First-principles data

## glassy Nb<sub>2</sub>O<sub>5</sub>-Ta<sub>2</sub>O<sub>5</sub>-ZnO-TeO<sub>2</sub> (molar ratio 54.5:10.7:13.2:21.5)
r2SCAN+rVV10 results
remark: a learned potential made the glass
amorphous limit of thermal conductivity (Cahill–Pohl) at 300 K: 0.78 W/(m·K)
κ<sub>min</sub> (Cahill-Pohl, high-T limit): 0.85 W/(m·K)
longitudinal sound velocity: 4.26 km s⁻¹
transverse acoustic velocity: 2.40 km s⁻¹

## glassy Si<sub>0.78</sub>Y<sub>0.22</sub>O<sub>0.37</sub>N<sub>1.01</sub>
r2SCAN+rVV10 results
remark: a learned potential made the glass
amorphous limit of thermal conductivity (Cahill–Pohl) at 300 K: 1.4 W/(m·K)
κ<sub>min</sub> (Cahill-Pohl, high-T limit): 1.8 W/(m·K)
longitudinal sound velocity: 7.87 km s⁻¹
transverse acoustic velocity: 4.48 km s⁻¹

## amorphous Zr83Hf10Al7 oxide
r2SCAN+rVV10 results
remark: a learned potential made the glass
amorphous limit of thermal conductivity (Cahill–Pohl) at 300 K: 1.1 W/(m·K)
κ<sub>min</sub> (Cahill-Pohl, high-T limit): 1.2 W/(m·K)
longitudinal sound velocity: 5.94 km s⁻¹
transverse acoustic velocity: 2.95 km s⁻¹

## glassy Se<sub>51</sub>Sb<sub>24</sub>As<sub>17</sub>Te<sub>8</sub>
r2SCAN+rVV10 results
remark: a learned potential made the glass; its conductivities tend to be high
amorphous limit of thermal conductivity (Cahill–Pohl) at 300 K: 0.26 W/(m·K)
κ<sub>min</sub> (Cahill-Pohl, high-T limit): 0.26 W/(m·K)
longitudinal sound velocity: 2.23 km s⁻¹
transverse acoustic velocity: 1.16 km s⁻¹

## glassy Te<sub>54</sub>Sb<sub>46</sub>
r2SCAN+rVV10 results
remark: a learned potential made the glass; its conductivities tend to be high
amorphous limit of thermal conductivity (Cahill–Pohl) at 300 K: 0.23 W/(m·K)
κ<sub>min</sub> (Cahill-Pohl, high-T limit): 0.23 W/(m·K)
longitudinal sound velocity: 2.21 km s⁻¹
transverse acoustic velocity: 1.15 km s⁻¹

## glassy Al<sub>2</sub>O<sub>3</sub>-doped SiO<sub>2</sub> (4.2 mol% Al<sub>2</sub>O<sub>3</sub>)
r2SCAN+rVV10 results
remark: a learned potential made the glass; the cells have voids
amorphous limit of thermal conductivity (Cahill–Pohl) at 300 K: 1.1 W/(m·K)
κ<sub>min</sub> (Cahill-Pohl, high-T limit): 1.2 W/(m·K)
longitudinal sound velocity: 6.02 km s⁻¹
transverse acoustic velocity: 3.68 km s⁻¹

## amorphous Si70Ge20Sr10 oxide
r2SCAN+rVV10 results
remark: a learned potential made the glass
amorphous limit of thermal conductivity (Cahill–Pohl) at 300 K: 0.93 W/(m·K)
κ<sub>min</sub> (Cahill-Pohl, high-T limit): 1.0 W/(m·K)
longitudinal sound velocity: 5.13 km s⁻¹
transverse acoustic velocity: 3.05 km s⁻¹

## glassy SiO<sub>1.43</sub>N<sub>0.38</sub>
r2SCAN+rVV10 results
remark: a learned potential made the glass
amorphous limit of thermal conductivity (Cahill–Pohl) at 300 K: 1.1 W/(m·K)
κ<sub>min</sub> (Cahill-Pohl, high-T limit): 1.3 W/(m·K)
longitudinal sound velocity: 6.47 km s⁻¹
transverse acoustic velocity: 3.90 km s⁻¹

## glassy La<sub>2</sub>O<sub>3</sub>-ZrO<sub>2</sub> (29.1 mol% ZrO<sub>2</sub>, balance La<sub>2</sub>O<sub>3</sub>)
r2SCAN+rVV10 results
remark: a learned potential made the glass
amorphous limit of thermal conductivity (Cahill–Pohl) at 300 K: 0.75 W/(m·K)
κ<sub>min</sub> (Cahill-Pohl, high-T limit): 0.81 W/(m·K)
longitudinal sound velocity: 4.65 km s⁻¹
transverse acoustic velocity: 2.33 km s⁻¹

## amorphous Al63Hf15Zr15Y7 oxynitride with 40% N
r2SCAN+rVV10 results
remark: a learned potential made the glass
amorphous limit of thermal conductivity (Cahill–Pohl) at 300 K: 1.2 W/(m·K)
κ<sub>min</sub> (Cahill-Pohl, high-T limit): 1.4 W/(m·K)
longitudinal sound velocity: 6.42 km s⁻¹
transverse acoustic velocity: 3.47 km s⁻¹

## glassy ZnO-GeO<sub>2</sub>-WO<sub>3</sub>-Ga<sub>2</sub>O<sub>3</sub> (molar ratio 40.4:31.9:21.3:6.4)
r2SCAN+rVV10 results
remark: a learned potential made the glass
amorphous limit of thermal conductivity (Cahill–Pohl) at 300 K: 0.77 W/(m·K)
κ<sub>min</sub> (Cahill-Pohl, high-T limit): 0.83 W/(m·K)
longitudinal sound velocity: 4.12 km s⁻¹
transverse acoustic velocity: 2.18 km s⁻¹

## amorphous Hf72W28 oxide
r2SCAN+rVV10 results
remark: a learned potential made the glass
amorphous limit of thermal conductivity (Cahill–Pohl) at 300 K: 0.80 W/(m·K)
κ<sub>min</sub> (Cahill-Pohl, high-T limit): 0.87 W/(m·K)
longitudinal sound velocity: 4.21 km s⁻¹
transverse acoustic velocity: 2.30 km s⁻¹

## glassy Al<sub>0.7</sub>Hf<sub>0.18</sub>Si<sub>0.12</sub>O<sub>0.66</sub>N<sub>0.66</sub>
r2SCAN+rVV10 results
remark: a learned potential made the glass
amorphous limit of thermal conductivity (Cahill–Pohl) at 300 K: 1.3 W/(m·K)
κ<sub>min</sub> (Cahill-Pohl, high-T limit): 1.7 W/(m·K)
longitudinal sound velocity: 7.11 km s⁻¹
transverse acoustic velocity: 3.98 km s⁻¹

## amorphous Ge44As21Se35
r2SCAN+rVV10 results
remark: a learned potential made the glass; its conductivities tend to be high
amorphous limit of thermal conductivity (Cahill–Pohl) at 300 K: 0.40 W/(m·K)
κ<sub>min</sub> (Cahill-Pohl, high-T limit): 0.41 W/(m·K)
longitudinal sound velocity: 3.05 km s⁻¹
transverse acoustic velocity: 1.69 km s⁻¹

## amorphous Ge37Sb14Te49
r2SCAN+rVV10 results
remark: a learned potential made the glass; its conductivities tend to be high
amorphous limit of thermal conductivity (Cahill–Pohl) at 300 K: 0.29 W/(m·K)
κ<sub>min</sub> (Cahill-Pohl, high-T limit): 0.29 W/(m·K)
longitudinal sound velocity: 2.50 km s⁻¹
transverse acoustic velocity: 1.35 km s⁻¹

## amorphous La90Al10 oxide
r2SCAN+rVV10 results
remark: a learned potential made the glass
amorphous limit of thermal conductivity (Cahill–Pohl) at 300 K: 0.70 W/(m·K)
κ<sub>min</sub> (Cahill-Pohl, high-T limit): 0.76 W/(m·K)
longitudinal sound velocity: 4.48 km s⁻¹
transverse acoustic velocity: 2.23 km s⁻¹

## amorphous Si54N46 at 2.782 g/cm³
r2SCAN+rVV10 results
remark: a learned potential made the glass
amorphous limit of thermal conductivity (Cahill–Pohl) at 300 K: 1.5 W/(m·K)
κ<sub>min</sub> (Cahill-Pohl, high-T limit): 2.1 W/(m·K)
longitudinal sound velocity: 9.49 km s⁻¹
transverse acoustic velocity: 5.58 km s⁻¹

## amorphous Si62B30C8 at 2.505 g/cm³
r2SCAN+rVV10 results
remark: a learned potential made the glass
amorphous limit of thermal conductivity (Cahill–Pohl) at 300 K: 1.3 W/(m·K)
κ<sub>min</sub> (Cahill-Pohl, high-T limit): 1.8 W/(m·K)
longitudinal sound velocity: 8.64 km s⁻¹
transverse acoustic velocity: 5.05 km s⁻¹

## glassy Si<sub>0.67</sub>Al<sub>0.33</sub>O<sub>0.48</sub>N<sub>0.9</sub>
r2SCAN+rVV10 results
remark: a learned potential made the glass
amorphous limit of thermal conductivity (Cahill–Pohl) at 300 K: 1.5 W/(m·K)
κ<sub>min</sub> (Cahill-Pohl, high-T limit): 2.2 W/(m·K)
longitudinal sound velocity: 9.06 km s⁻¹
transverse acoustic velocity: 5.14 km s⁻¹

## glassy Se<sub>60</sub>Ge<sub>25</sub>Ga<sub>15</sub>
r2SCAN+rVV10 results
remark: a learned potential made the glass; its conductivities tend to be high
amorphous limit of thermal conductivity (Cahill–Pohl) at 300 K: 0.34 W/(m·K)
κ<sub>min</sub> (Cahill-Pohl, high-T limit): 0.35 W/(m·K)
longitudinal sound velocity: 2.73 km s⁻¹
transverse acoustic velocity: 1.50 km s⁻¹

## glassy HfO<sub>2</sub>-Al<sub>2</sub>O<sub>3</sub>-MgO (molar ratio 64.8:13.6:21.6)
r2SCAN+rVV10 results
remark: a learned potential made the glass
amorphous limit of thermal conductivity (Cahill–Pohl) at 300 K: 1.0 W/(m·K)
κ<sub>min</sub> (Cahill-Pohl, high-T limit): 1.2 W/(m·K)
longitudinal sound velocity: 5.44 km s⁻¹
transverse acoustic velocity: 2.89 km s⁻¹

## amorphous Sn80Hf15In5 oxide
r2SCAN+rVV10 results
remark: a learned potential made the glass
amorphous limit of thermal conductivity (Cahill–Pohl) at 300 K: 0.97 W/(m·K)
κ<sub>min</sub> (Cahill-Pohl, high-T limit): 1.1 W/(m·K)
longitudinal sound velocity: 5.18 km s⁻¹
transverse acoustic velocity: 2.72 km s⁻¹

## glassy HfO<sub>2</sub>-Ta<sub>2</sub>O<sub>5</sub> (molar ratio 75.8:24.2)
r2SCAN+rVV10 results
remark: a learned potential made the glass
amorphous limit of thermal conductivity (Cahill–Pohl) at 300 K: 0.86 W/(m·K)
κ<sub>min</sub> (Cahill-Pohl, high-T limit): 0.95 W/(m·K)
longitudinal sound velocity: 4.51 km s⁻¹
transverse acoustic velocity: 2.36 km s⁻¹

## glassy TiO<sub>2</sub>/SiO<sub>2</sub>-doped HfO<sub>2</sub> (13 mol% TiO<sub>2</sub> and 10 mol% SiO<sub>2</sub>)
r2SCAN+rVV10 results
remark: a learned potential made the glass
amorphous limit of thermal conductivity (Cahill–Pohl) at 300 K: 0.94 W/(m·K)
κ<sub>min</sub> (Cahill-Pohl, high-T limit): 1.0 W/(m·K)
longitudinal sound velocity: 4.91 km s⁻¹
transverse acoustic velocity: 2.55 km s⁻¹

## glassy SiO<sub>2</sub>-Al<sub>2</sub>O<sub>3</sub>-ZrO<sub>2</sub> (molar ratio 75.1:10.5:14.4)
r2SCAN+rVV10 results
remark: a learned potential made the glass; the cells have voids
amorphous limit of thermal conductivity (Cahill–Pohl) at 300 K: 1.0 W/(m·K)
κ<sub>min</sub> (Cahill-Pohl, high-T limit): 1.1 W/(m·K)
longitudinal sound velocity: 5.48 km s⁻¹
transverse acoustic velocity: 3.26 km s⁻¹